Computed values

1. Ca₃AgSn₂ (#62): r2SCAN energy above hull 38 meV/atom, cohesive energy 3.23 eV/atom, states at Fermi level 0.41 per eV per atom, unenhanced Sommerfeld coefficient 5.82 mJ/(mol K²), density 4.52 g/cm³, formation energy with spin-orbit coupling -0.629 eV/atom
2. Y₆IrCu₅ (#65): r2SCAN energy above hull 21 meV/atom, cohesive energy 4.63 eV/atom, states at Fermi level 0.64 per eV per atom, unenhanced Sommerfeld coefficient 18.1 mJ/(mol K²), density 7.00 g/cm³, formation energy with spin-orbit coupling -0.349 eV/atom
3. Cs₂AgAuTe₂ (#187): r2SCAN+rVV10 energy above hull 14 meV/atom, cohesive energy 3.03 eV/atom, states at Fermi level 0.013 per eV per atom, unenhanced Sommerfeld coefficient 0.18 mJ/(mol K²), density 6.32 g/cm³, formation energy with spin-orbit coupling -0.758 eV/atom
4. LaCu2Zn (R-3m): r2SCAN energy above hull 19 meV/atom, cohesive energy 3.53 eV/atom, states at Fermi level 0.62 per eV per atom, unenhanced Sommerfeld coefficient 5.88 mJ/(mol K²), density 7.13 g/cm³
5. CoRuSi (#129): r2SCAN energy above hull 115 meV/atom, cohesive energy 5.56 eV/atom, states at Fermi level 0.69 per eV per atom, unenhanced Sommerfeld coefficient 4.92 mJ/(mol K²), density 8.53 g/cm³
6. TmCu₄Ag (#216): r2SCAN energy above hull 0.0 meV/atom, states at Fermi level 0.56 per eV per atom, unenhanced Sommerfeld coefficient 7.98 mJ/(mol K²), density 10.16 g/cm³
7. Fe3Zn5 (Cmmm): r2SCAN energy above hull 18 meV/atom, cohesive energy 2.68 eV/atom, states at Fermi level 0.33 per eV per atom, unenhanced Sommerfeld coefficient 6.24 mJ/(mol K²), density 8.01 g/cm³
8. BaPtSi₄ (#12): r2SCAN energy above hull 110 meV/atom, cohesive energy 4.84 eV/atom, states at Fermi level 0.17 per eV per atom, unenhanced Sommerfeld coefficient 2.40 mJ/(mol K²), density 6.09 g/cm³, formation energy with spin-orbit coupling -0.434 eV/atom
9. Li₃CmAs₂ (#164): r2SCAN energy above hull 0.0 meV/atom, cohesive energy 3.47 eV/atom, states at Fermi level 0.011 per eV per atom, unenhanced Sommerfeld coefficient 0.04 ×10⁻⁴ k_B/K per atom, density 6.41 g/cm³, net moment 7 μB per formula unit
10. V4W5Mo2 (C2/m): r2SCAN energy above hull 10 meV/atom, cohesive energy 6.44 eV/atom, states at Fermi level 0.51 per eV per atom, unenhanced Sommerfeld coefficient 13.3 mJ/(mol K²), density 13.35 g/cm³, formation energy with spin-orbit coupling -0.088 eV/atom
11. C₂₀H₁₂N₄NiS₈ (#2): r2SCAN+rVV10 energy above hull 320 meV/atom, cohesive energy 4.99 eV/atom, states at Fermi level 0.11 per eV per atom, unenhanced Sommerfeld coefficient 12.2 mJ/(mol K²), density 1.87 g/cm³
12. ordered NbW₀.₅Mo₀.₅ (#123): r2SCAN energy above hull 13 meV/atom, cohesive energy 6.70 eV/atom, states at Fermi level 0.53 per eV per atom, unenhanced Sommerfeld coefficient 2.50 mJ/(mol K²), density 11.55 g/cm³, formation energy with spin-orbit coupling -0.076 eV/atom
13. Sr₂MgRh₄As₃ (#115): r2SCAN energy above hull 41 meV/atom, cohesive energy 4.38 eV/atom, states at Fermi level 0.59 per eV per atom, unenhanced Sommerfeld coefficient 13.8 mJ/(mol K²), density 7.41 g/cm³
14. Rh₃Pt₄ (#71): r2SCAN energy above hull 9 meV/atom, cohesive energy 5.60 eV/atom, states at Fermi level 1.54 per eV per atom, unenhanced Sommerfeld coefficient 25.34 mJ/(mol K²), density 17.61 g/cm³, formation energy with spin-orbit coupling -0.025 eV/atom
15. Ca₂SnBi₂ (#194): r2SCAN+rVV10 energy above hull 104 meV/atom, cohesive energy 3.24 eV/atom, states at Fermi level 0.19 per eV per atom, unenhanced Sommerfeld coefficient 2.25 mJ/(mol K²), density 6.40 g/cm³, formation energy with spin-orbit coupling -0.635 eV/atom
16. Sr₃Ag₇Ga₂ (#166): r2SCAN energy above hull 93 meV/atom, cohesive energy 2.82 eV/atom, states at Fermi level 0.53 per eV per atom, unenhanced Sommerfeld coefficient 15.1 mJ/(mol K²), density 7.16 g/cm³
17. antiperovskite Co₃SnC: r2SCAN energy above hull 148 meV/atom, cohesive energy 4.86 eV/atom, states at Fermi level 0.33 per eV per atom, unenhanced Sommerfeld coefficient 3.90 mJ/(mol K²), density 9.13 g/cm³, formation energy with spin-orbit coupling 0.149 eV/atom
18. Sc₃MgZn (#63): r2SCAN energy above hull 57 meV/atom, cohesive energy 3.19 eV/atom, states at Fermi level 0.78 per eV per atom, unenhanced Sommerfeld coefficient 9.20 mJ/(mol K²), density 3.46 g/cm³
19. Eu₃Pd₄As₄ (#47): r2SCAN energy above hull 0.0 meV/atom, cohesive energy 4.17 eV/atom, states at Fermi level 0.69 per eV per atom, unenhanced Sommerfeld coefficient 17.8 mJ/(mol K²), density 8.58 g/cm³
20. SrAu₂In₅ (#71): r2SCAN energy above hull 42 meV/atom, cohesive energy 3.01 eV/atom, states at Fermi level 0.34 per eV per atom, unenhanced Sommerfeld coefficient 6.32 mJ/(mol K²), density 8.84 g/cm³, formation energy with spin-orbit coupling -0.438 eV/atom
21. Ni₁₂B₅As (#71): r2SCAN energy above hull 53 meV/atom, cohesive energy 5.21 eV/atom, states at Fermi level 0.52 per eV per atom, unenhanced Sommerfeld coefficient 21.8 mJ/(mol K²), density 8.35 g/cm³
22. Bi4Ta3O14 (C2/c): r2SCAN energy above hull 69 meV/atom, cohesive energy 5.63 eV/atom, states at Fermi level 0.25 per eV per atom, unenhanced Sommerfeld coefficient 12.6 mJ/(mol K²), density 9.04 g/cm³, formation energy with spin-orbit coupling -2.072 eV/atom
23. Ti₂VGe₆ (#21): r2SCAN energy above hull 95 meV/atom, cohesive energy 4.45 eV/atom, states at Fermi level 0.37 per eV per atom, unenhanced Sommerfeld coefficient 7.74 mJ/(mol K²), density 7.02 g/cm³
24. Sr2CuNiN2 (Pmmm): r2SCAN energy above hull 27 meV/atom, cohesive energy 4.20 eV/atom, states at Fermi level 0.26 per eV per atom, unenhanced Sommerfeld coefficient 3.72 mJ/(mol K²), density 5.32 g/cm³
25. Rb₄Au₃Cd (#25): r2SCAN energy above hull 7 meV/atom, cohesive energy 2.06 eV/atom, states at Fermi level 0.30 per eV per atom, unenhanced Sommerfeld coefficient 5.60 mJ/(mol K²), density 5.67 g/cm³, formation energy with spin-orbit coupling -0.238 eV/atom
26. BaMg2Ga4 (Immm): r2SCAN energy above hull 88 meV/atom, cohesive energy 2.70 eV/atom, states at Fermi level 0.43 per eV per atom, unenhanced Sommerfeld coefficient 7.07 mJ/(mol K²), density 4.61 g/cm³
27. Y₃IrAl₃SnSi (#174): r2SCAN energy above hull 35 meV/atom, cohesive energy 5.13 eV/atom, states at Fermi level 0.24 per eV per atom, unenhanced Sommerfeld coefficient 5.13 mJ/(mol K²), density 6.18 g/cm³, formation energy with spin-orbit coupling -0.885 eV/atom
28. Sr3Zn2Si2 (C2/m): r2SCAN energy above hull 84 meV/atom, cohesive energy 2.90 eV/atom, states at Fermi level 0.52 per eV per atom, unenhanced Sommerfeld coefficient 8.54 mJ/(mol K²), density 3.98 g/cm³
29. Au₆In₂Sb (#164): r2SCAN energy above hull 51 meV/atom, cohesive energy 3.18 eV/atom, states at Fermi level 0.36 per eV per atom, unenhanced Sommerfeld coefficient 7.74 mJ/(mol K²), density 13.53 g/cm³, formation energy with spin-orbit coupling -0.080 eV/atom
30. HgPtCl₅ (#15): r2SCAN+rVV10 energy above hull 87 meV/atom, cohesive energy 2.58 eV/atom, states at Fermi level 0.07 per eV per atom, unenhanced Sommerfeld coefficient 1.19 mJ/(mol K²), density 5.59 g/cm³, formation energy with spin-orbit coupling -0.662 eV/atom
31. Hf₄AsTe₅ (#12): r2SCAN+rVV10 energy above hull 40 meV/atom, cohesive energy 5.19 eV/atom, states at Fermi level 0.30 per eV per atom, unenhanced Sommerfeld coefficient 7.0 mJ/(mol K²), density 8.93 g/cm³, formation energy with spin-orbit coupling -0.952 eV/atom
32. SrMg₂Pd₂ (#139): r2SCAN energy above hull 29 meV/atom, cohesive energy 3.26 eV/atom, states at Fermi level 0.34 per eV per atom, unenhanced Sommerfeld coefficient 4.05 mJ/(mol K²), density 5.25 g/cm³